P63/mmc ZrNi3(10-10) on Fm-3m GeTe(100) / r2SCAN+rVV10 with HSE06 band edges (remark: this method failed a lab check: a barrier's change between two metals on one substrate) / n-SBH: 0.396 eV / p-SBH: -0.115 eV
cubic LaAlO3(110) with a rhombohedral Bi(0001) overlayer / r2SCAN+rVV10 with HSE06 band edges (remark: this method failed a lab check: a barrier's change between two metals on one substrate) / n-SBH: 1.45 eV / p-SBH: 3.42 eV
HfRh3/Si(001) / r2SCAN with HSE06 band edges (remark: this method failed its lab check) / n-SBH: 0.60 eV / p-SBH: 0.52 eV
ScSi/Si(110), with interfacial Cl / r2SCAN with HSE06 band edges (remark: this method failed its lab check) / n-SBH: 0.38 eV / p-SBH: 0.73 eV
monoclinic ScAl3N4(010) [wurtzite (11-20)] with a hexagonal Ti(0001) overlayer / r2SCAN+rVV10 with HSE06 band edges (remark: this method failed a lab check: a barrier's change between two metals on one substrate) / n-SBH: 1.93 eV / p-SBH: 3.11 eV
Au(111) on CeO2(110) (fluorite structure) / r2SCAN+rVV10 with HSE06 band edges / n-SBH: 1.50 eV
Rh on AlSb(110) / r2SCAN with HSE06 band edges (remark: this method failed a lab check: a barrier's change between two contacts on one III–V crystal; this method failed a lab check: a barrier's change between two nitrides or other such compounds on Si or Ge) / n-SBH: 1.06 eV / p-SBH: 0.52 eV
Mo(110)/orthorhombic perovskite-type CaTiO3(100) / r2SCAN+rVV10 with HSE06 band edges / n-SBH: 0.10 eV
interface between Ta0.9Pr0.1O2.4 and GaN / r2SCAN with hybrid band edges (remark: a learned potential made the glass; this method failed a lab check: barrier for electrons; 4f levels left out) / CBO (insulator minus the semiconductor): 1.342 eV
cubic BP(110) with a rhombohedral HgIn(11-20) overlayer, coincidence cell 2 / r2SCAN+rVV10 with HSE06 band edges (remark: this method failed a lab check: a barrier's change between two metals on one substrate) / n-SBH: 1.41 eV / p-SBH: 0.537 eV
monolayer SnSe on Pt(111) / r2SCAN+rVV10 with HSE06 band edges (remark: the sheet didn't stay whole; this method failed a lab check: a barrier's change between two contacts, against spectra) / n-SBH: 0.84 eV / p-SBH: 0.705 eV
Ti2N/6H-SiC(0001) / r2SCAN with HSE06 band edges (remark: this method failed its lab check) / n-SBH: 1.06 eV / p-SBH: 1.85 eV
orthorhombic Bi2TeO5(100) with a hexagonal Mg(0001) overlayer / r2SCAN+rVV10 with HSE06 band edges (remark: this method failed a lab check: a barrier's change between two metals on one substrate) / n-SBH: 0.140 eV / p-SBH: 2.95 eV
Ni(111)/zircon-type HfSiO4(100) / r2SCAN+rVV10 with HSE06 band edges / n-SBH: 2.88 eV
PtAl2/GaN(000-1) / r2SCAN with HSE06 band edges (remark: this method failed its lab check) / n-SBH: 0.77 eV / p-SBH: 2.39 eV
cubic Ag2O(110) with a hexagonal LaCu2(10-10) overlayer / r2SCAN+rVV10 with HSE06 band edges (remark: this method failed a lab check: a barrier's change between two metals on one substrate) / n-SBH: 0.06 eV / p-SBH: 0.97 eV
Sb(01-12)/ML WSSe (S side down) contact / r2SCAN+rVV10 with HSE06 band edges (remark: this method failed a lab check: a barrier's change between two contacts, against spectra) / n-SBH: 0.369 eV / p-SBH: 1.561 eV
cubic ZnS(110) with a β-Ta2N(10-10) overlayer / r2SCAN+rVV10 with HSE06 band edges (remark: this method failed a lab check: a barrier's change between two metals on one substrate) / n-SBH: 0.97 eV / p-SBH: 2.43 eV
IrO2(110)/ML InSe contact / r2SCAN+rVV10 with HSE06 band edges (remark: this method failed a lab check: a barrier's change between two contacts, against spectra) / n-SBH: 0.921 eV / p-SBH: 1.491 eV
interface between Hf0.3Si0.7O2 and InSb / r2SCAN with hybrid band edges (remark: a learned potential made the glass; this method failed its lab check) / CBO (insulator minus the semiconductor): 4.576 eV / VBO (barrier for holes from the semiconductor into the insulator): 3.854 eV
PtAl2/AlGaN2(000-1) / r2SCAN with HSE06 band edges (remark: this method failed its lab check) / n-SBH: 2.40 eV / p-SBH: 1.79 eV
N in place of Si at the interface of MoSi2(001) on Si(110), 1.59×10¹⁴ per cm² / hybrid DFT (HSE06) (remark: another sort of site lies lower; a lone dopant may differ; an idealized interface; the same calculation in r2SCAN failed its lab check) / electron injection barrier at the contact: 0.79 eV / φ_B,p: 0.36 eV
P42/mnm CrO2(100) on P42/mnm TiO2(100) / r2SCAN+rVV10 with HSE06 band edges (remark: this method failed a lab check: a barrier's change between two metals on one substrate) / n-SBH: 2.26 eV / p-SBH: 1.11 eV